| crystal | space group | method | remark | M_tot [μB per formula unit] |
|---|---|---|---|---|
| ullmannite-type IrSbSe | - | r²SCAN+D4 | - | 0.00 |
| Sr2PbCu2O5 | Cm | r2SCAN meta-GGA | - | 0.00 |
| LiBiCr2O6 | Cmm2, orthorhombic | PBE+U | another spin order may be lower | 4.0 |
| NbBeSi | P-6m2, hexagonal | DFT (PBE) | - | 0.00 |
| Zn3GeO5 | C2/m, monoclinic | r2SCAN meta-GGA | - | 0.00 |
| CaCu5In | R-3m, rhombohedral | r2SCAN meta-GGA | - | 0.00 |
| LiMgTiF6 | P312, trigonal | r2SCAN meta-GGA | the magnetic order is undecided | 1.00 |
| ZnTaO3 | P-31m, trigonal | HSEsol | - | 0.00 |
| D03 Mn3Si | - | RPBE | - | 1.0 |
| WTcP2 | P-6m2, hexagonal | r2SCAN meta-GGA | - | 0.00 |
| W3Co | Pm-3n | r2SCAN meta-GGA | another spin order may be lower | 2.29 |
| FePtCuNi2 | Pm, monoclinic | r2SCAN meta-GGA | another spin order may be lower | 4.48 |